Crystal  Space group  Functional  Result
WMo₃Cr₄  Pmmm  r2SCAN meta-GGA  conventional cell volume 109.1 Å³; number of formula units Z 1
Ir2Ga2Sn  P-4c2  r2SCAN meta-GGA  unit cell volume 342.8 Å³; number of formula units Z 4